Simulation summary

With r2SCAN+rVV10, we obtain for CsCdBi [P63/mmc] a formation energy per atom of -0.42 eV per atom.

Calculations on TaSiICl$_{7}$ [P1, No. 1] with r2SCAN+rVV10 yield a formation energy per atom of -1.40 eV per atom.